Calculated properties

RaAu2Bi4 [P42/mnm] was studied in r2SCAN+rVV10, where its net moment per formula unit equals 0.00 μB.
PbTaSe₂ [P-6m2] was studied in optB86b-vdW, where its net moment per formula unit equals 0.00 μB.